Q: What does r2SCAN give for tetragonal YMg8Cu4 (space group I4/mmm, #139)?
A: The unscreened Drude plasma frequency ħω_p is 4.62 eV, the minimum Drude plasma frequency over polarization directions is 4.48 eV, the energy of the lowest plasmon mode is 11.72 eV, the −Re(ε)/Im(ε) at a wavelength of 633 nm is 0.61, the percentage of solar radiation absorbed by an opaque slab is 26 % and the visible transmittance T_vis at a film thickness of 10 nm is 27 %.

Task: estimate the r2SCAN result for hexagonal Y3Mg3NiPt2 (space group P-62m, #189).
Answer: unscreened Drude plasma frequency ħω_p 3.40 eV, minimum Drude plasma frequency over polarization directions 2.73 eV, energy of the lowest plasmon mode 13.27 eV, −Re(ε)/Im(ε) at a wavelength of 633 nm 0.01, percentage of solar radiation absorbed by an opaque slab 37 % and visible transmittance T_vis at a film thickness of 10 nm 23 %

Q: What does r2SCAN give for L10 FePd?
A: The unscreened Drude plasma frequency ħω_p is 6.89 eV, the minimum Drude plasma frequency over polarization directions is 6.79 eV, the −Re(ε)/Im(ε) at a wavelength of 633 nm is 0.38, the percentage of solar radiation absorbed by an opaque slab is 35 %, the visible transmittance T_vis at a film thickness of 10 nm is 23 % and the energy width ΔE of the hyperbolic window is 0.00 eV.

Task: estimate the r2SCAN result for tetragonal Cr2CoIr (space group P4/mmm, #123).
Answer: unscreened Drude plasma frequency ħω_p 5.51 eV, energy of the lowest plasmon mode 11.80 eV, percentage of solar radiation absorbed by an opaque slab 37 %, visible transmittance T_vis at a film thickness of 10 nm 12 % and average interband dielectric loss factor ε″ over the 800–2500 nm band 41

Q: What does r2SCAN+rVV10 give for orthorhombic Ac3As2Se (space group Immm, #71)?
A: The unscreened Drude plasma frequency ħω_p is 3.71 eV, the minimum Drude plasma frequency over polarization directions is 3.64 eV, the energy of the lowest plasmon mode is 1.29 eV, the above-plasmon transparency window width is 0.59 eV, the percentage of solar radiation absorbed by an opaque slab is 64 % and the visible transmittance T_vis at a film thickness of 10 nm is 63 %.

Task: estimate the r2SCAN result for tetragonal Ti2MnNiRh2Al2 (space group P-4m2, #115).
Answer: unscreened Drude plasma frequency ħω_p 3.19 eV, minimum Drude plasma frequency over polarization directions 3.02 eV, energy of the lowest plasmon mode 17.60 eV, percentage of solar radiation absorbed by an opaque slab 48 %, visible transmittance T_vis at a film thickness of 10 nm 17 % and energy width ΔE of the hyperbolic window 0.00 eV

Q: What does r2SCAN give for orthorhombic Au10Zn2Bi (space group Fmmm, #69)?
A: The unscreened Drude plasma frequency ħω_p is 5.22 eV, the minimum Drude plasma frequency over polarization directions is 4.55 eV, the −Re(ε)/Im(ε) at a wavelength of 633 nm is 0.58, the percentage of solar radiation absorbed by an opaque slab is 30 %, the visible transmittance T_vis at a film thickness of 10 nm is 28 % and the energy width ΔE of the hyperbolic window is 0.00 eV.

Q: What does r2SCAN give for ScCu6Au6 (space group Immm)?
A: The unscreened Drude plasma frequency ħω_p is 5.23 eV, the minimum Drude plasma frequency over polarization directions is 4.58 eV, the −Re(ε)/Im(ε) at a wavelength of 633 nm is 0.55, the percentage of solar radiation absorbed by an opaque slab is 28 %, the visible transmittance T_vis at a film thickness of 10 nm is 28 % and the energy width ΔE of the hyperbolic window is 0.00 eV.

Task: estimate the r2SCAN+rVV10 result for monoclinic Au3Ge2Bi2 (space group C2/m, #12).
Answer: unscreened Drude plasma frequency ħω_p 4.79 eV, minimum Drude plasma frequency over polarization directions 4.33 eV, energy of the lowest plasmon mode 11.80 eV, −Re(ε)/Im(ε) at a wavelength of 633 nm 0.67, percentage of solar radiation absorbed by an opaque slab 30 % and visible transmittance T_vis at a film thickness of 10 nm 20 %

Q: What does r2SCAN give for CaZn10Ga2 (space group Fmmm)?
A: The unscreened Drude plasma frequency ħω_p is 5.88 eV, the minimum Drude plasma frequency over polarization directions is 5.13 eV, the energy of the lowest plasmon mode is 12.26 eV, the −Re(ε)/Im(ε) at a wavelength of 633 nm is 0.74, the percentage of solar radiation absorbed by an opaque slab is 23 % and the visible transmittance T_vis at a film thickness of 10 nm is 11 %.

Task: estimate the r2SCAN result for orthorhombic SrNiGa4 (space group Cmcm, #63).
Answer: unscreened Drude plasma frequency ħω_p 5.20 eV, minimum Drude plasma frequency over polarization directions 4.02 eV, energy of the lowest plasmon mode 13.41 eV, −Re(ε)/Im(ε) at a wavelength of 633 nm 0.69, percentage of solar radiation absorbed by an opaque slab 30 % and visible transmittance T_vis at a film thickness of 10 nm 21 %

Q: What does r2SCAN give for orthorhombic CaNi5Zn7 (space group Imm2, #44)?
A: The unscreened Drude plasma frequency ħω_p is 4.48 eV, the minimum Drude plasma frequency over polarization directions is 3.00 eV, the energy of the lowest plasmon mode is 12.83 eV, the −Re(ε)/Im(ε) at a wavelength of 633 nm is 0.42, the percentage of solar radiation absorbed by an opaque slab is 34 % and the visible transmittance T_vis at a film thickness of 10 nm is 27 %.

Task: estimate the r2SCAN result for tetragonal SrMoMnP2 (space group I-4m2, #119).
Answer: unscreened Drude plasma frequency ħω_p 3.09 eV, minimum Drude plasma frequency over polarization directions 1.96 eV, energy of the lowest plasmon mode 16.78 eV, percentage of solar radiation absorbed by an opaque slab 55 %, visible transmittance T_vis at a film thickness of 10 nm 33 % and energy width ΔE of the hyperbolic window 0.00 eV

Task: estimate the r2SCAN result for MgZn4Al (space group F-43m).
Answer: unscreened Drude plasma frequency ħω_p 7.97 eV, energy of the lowest plasmon mode 12.72 eV, −Re(ε)/Im(ε) at a wavelength of 633 nm 2.1, percentage of solar radiation absorbed by an opaque slab 13 %, visible transmittance T_vis at a film thickness of 10 nm 13 % and average interband dielectric loss factor ε″ over the 800–2500 nm band 106

Task: estimate the r2SCAN result for HfZrNi (space group Cm).
Answer: unscreened Drude plasma frequency ħω_p 2.96 eV, minimum Drude plasma frequency over polarization directions 2.40 eV, energy of the lowest plasmon mode 15.48 eV, −Re(ε)/Im(ε) at a wavelength of 633 nm 0.11, percentage of solar radiation absorbed by an opaque slab 40 % and visible transmittance T_vis at a film thickness of 10 nm 21 %

Task: estimate the r2SCAN result for orthorhombic LaIr2AlB (space group Cmcm, #63).
Answer: unscreened Drude plasma frequency ħω_p 3.66 eV, minimum Drude plasma frequency over polarization directions 2.51 eV, energy of the lowest plasmon mode 15.57 eV, percentage of solar radiation absorbed by an opaque slab 46 %, visible transmittance T_vis at a film thickness of 10 nm 28 % and energy width ΔE of the hyperbolic window 0.00 eV

Q: What does r2SCAN give for Cu5InSi (space group P4/mmm)?
A: The unscreened Drude plasma frequency ħω_p is 7.81 eV, the minimum Drude plasma frequency over polarization directions is 7.16 eV, the energy of the lowest plasmon mode is 14.33 eV, the −Re(ε)/Im(ε) at a wavelength of 633 nm is 1.2, the percentage of solar radiation absorbed by an opaque slab is 26 % and the visible transmittance T_vis at a film thickness of 10 nm is 42 %.

Task: estimate the r2SCAN result for cubic ScMgPdAl (space group F-43m, #216).
Answer: unscreened Drude plasma frequency ħω_p 1.99 eV, energy of the lowest plasmon mode 13.42 eV, onset of interband transitions 0.90 eV, −Re(ε)/Im(ε) at a wavelength of 633 nm 0.05, percentage of solar radiation absorbed by an opaque slab 49 % and visible transmittance T_vis at a film thickness of 10 nm 29 %

Task: estimate the r2SCAN result for tetragonal Ca2Au3Al4Si (space group P-4m2, #115).
Answer: unscreened Drude plasma frequency ħω_p 5.30 eV, minimum Drude plasma frequency over polarization directions 3.77 eV, energy of the lowest plasmon mode 13.38 eV, −Re(ε)/Im(ε) at a wavelength of 633 nm 0.42, percentage of solar radiation absorbed by an opaque slab 34 % and visible transmittance T_vis at a film thickness of 10 nm 31 %

Q: What does r2SCAN+rVV10 give for trigonal InZrTe2 (space group P-3m1, #164)?
A: The unscreened Drude plasma frequency ħω_p is 3.65 eV, the minimum Drude plasma frequency over polarization directions is 2.82 eV, the energy of the lowest plasmon mode is 15.37 eV, the percentage of solar radiation absorbed by an opaque slab is 57 %, the visible transmittance T_vis at a film thickness of 10 nm is 49 % and the energy width ΔE of the hyperbolic window is 0.00 eV.

Task: estimate the r2SCAN result for thiospinel CuIr2S4 (space group Fd-3m, #227).
Answer: unscreened Drude plasma frequency ħω_p 2.26 eV, energy of the lowest plasmon mode 1.03 eV, above-plasmon transparency window width 0.00 eV, percentage of solar radiation absorbed by an opaque slab 65 %, visible transmittance T_vis at a film thickness of 10 nm 43 % and average interband dielectric loss factor ε″ over the 800–2500 nm band 8.3

Task: estimate the r2SCAN result for hexagonal Zr5Bi3S (space group P63/mcm, #193).
Answer: unscreened Drude plasma frequency ħω_p 2.74 eV, minimum Drude plasma frequency over polarization directions 2.24 eV, energy of the lowest plasmon mode 17.49 eV, −Re(ε)/Im(ε) at a wavelength of 633 nm 0.16, percentage of solar radiation absorbed by an opaque slab 43 % and visible transmittance T_vis at a film thickness of 10 nm 28 %

Task: estimate the r2SCAN result for cubic Pd2NiAl (space group Fm-3m, #225).
Answer: unscreened Drude plasma frequency ħω_p 4.48 eV, minimum Drude plasma frequency over polarization directions 4.33 eV, energy of the lowest plasmon mode 15.80 eV, percentage of solar radiation absorbed by an opaque slab 40 %, visible transmittance T_vis at a film thickness of 10 nm 27 % and average interband dielectric loss factor ε″ over the 800–2500 nm band 37

Task: estimate the r2SCAN result for orthorhombic RhIr3ZnB3 (space group Pmmm, #47).
Answer: unscreened Drude plasma frequency ħω_p 5.15 eV, minimum Drude plasma frequency over polarization directions 3.68 eV, percentage of solar radiation absorbed by an opaque slab 46 %, visible transmittance T_vis at a film thickness of 10 nm 30 %, energy width ΔE of the hyperbolic window 0.00 eV and average interband dielectric loss factor ε″ over the 800–2500 nm band 24

Task: estimate the r2SCAN result for Sr2Ni5Ga4 (space group Fmmm).
Answer: unscreened Drude plasma frequency ħω_p 3.15 eV, minimum Drude plasma frequency over polarization directions 2.21 eV, energy of the lowest plasmon mode 12.91 eV, −Re(ε)/Im(ε) at a wavelength of 633 nm 0.52, percentage of solar radiation absorbed by an opaque slab 41 % and visible transmittance T_vis at a film thickness of 10 nm 42 %

Task: estimate the r2SCAN result for CaMgPd2 (space group P4/mmm).
Answer: unscreened Drude plasma frequency ħω_p 5.43 eV, minimum Drude plasma frequency over polarization directions 4.00 eV, energy of the lowest plasmon mode 10.31 eV, −Re(ε)/Im(ε) at a wavelength of 633 nm 1.1, percentage of solar radiation absorbed by an opaque slab 28 % and visible transmittance T_vis at a film thickness of 10 nm 43 %

Task: estimate the r2SCAN result for ThNi2P2 (space group P4/nmm).
Answer: unscreened Drude plasma frequency ħω_p 3.23 eV, minimum Drude plasma frequency over polarization directions 2.64 eV, energy of the lowest plasmon mode 17.65 eV, percentage of solar radiation absorbed by an opaque slab 49 %, visible transmittance T_vis at a film thickness of 10 nm 24 % and energy width ΔE of the hyperbolic window 0.00 eV

Q: What does r2SCAN give for Ba3YZn4 (space group P4/mmm)?
A: The unscreened Drude plasma frequency ħω_p is 3.81 eV, the minimum Drude plasma frequency over polarization directions is 1.96 eV, the energy of the lowest plasmon mode is 8.96 eV, the −Re(ε)/Im(ε) at a wavelength of 633 nm is 0.50, the percentage of solar radiation absorbed by an opaque slab is 38 % and the visible transmittance T_vis at a film thickness of 10 nm is 36 %.

Task: estimate the r2SCAN result for Ca6Cu2Si7 (space group C2/m).
Answer: unscreened Drude plasma frequency ħω_p 3.36 eV, minimum Drude plasma frequency over polarization directions 0.96 eV, energy of the lowest plasmon mode 13.92 eV, percentage of solar radiation absorbed by an opaque slab 51 %, visible transmittance T_vis at a film thickness of 10 nm 30 % and energy width ΔE of the hyperbolic window 0.45 eV

Q: What does r2SCAN give for monoclinic Ag2AsS2 (space group C2/m, #12)?
A: The unscreened Drude plasma frequency ħω_p is 2.32 eV, the minimum Drude plasma frequency over polarization directions is 0.41 eV, the energy of the lowest plasmon mode is 16.86 eV, the percentage of solar radiation absorbed by an opaque slab is 68 %, the visible transmittance T_vis at a film thickness of 10 nm is 68 % and the energy width ΔE of the hyperbolic window is 0.87 eV.

Task: estimate the r2SCAN result for tetragonal LaNiIrGa2 (space group I-4m2, #119).
Answer: unscreened Drude plasma frequency ħω_p 4.26 eV, minimum Drude plasma frequency over polarization directions 3.46 eV, energy of the lowest plasmon mode 13.70 eV, −Re(ε)/Im(ε) at a wavelength of 633 nm 0.28, percentage of solar radiation absorbed by an opaque slab 41 % and visible transmittance T_vis at a film thickness of 10 nm 30 %

Task: estimate the r2SCAN result for tetragonal Y2Ni2Rh5Zn (space group P4/mbm, #127).
Answer: unscreened Drude plasma frequency ħω_p 2.83 eV, minimum Drude plasma frequency over polarization directions 2.47 eV, energy of the lowest plasmon mode 11.31 eV, −Re(ε)/Im(ε) at a wavelength of 633 nm 0.54, percentage of solar radiation absorbed by an opaque slab 33 % and visible transmittance T_vis at a film thickness of 10 nm 23 %